DFT results

At the r2SCAN level, BaRh2Cu in R3m shows an energy above hull of 0.0 meV/atom, a cohesive energy of 4.35 eV/atom, a states at Fermi level of 0.83 per eV per atom, an unenhanced Sommerfeld coefficient of 7.88 mJ/(mol K²) and a density of 7.49 g/cm³.
According to r2SCAN, Co3Sn4 in R-3m has an energy above hull of 91 meV/atom, a cohesive energy of 3.80 eV/atom, a states at Fermi level of 0.40 per eV per atom, an unenhanced Sommerfeld coefficient of 6.58 mJ/(mol K²), a density of 8.40 g/cm³ and a formation energy with spin-orbit coupling of 0.093 eV/atom.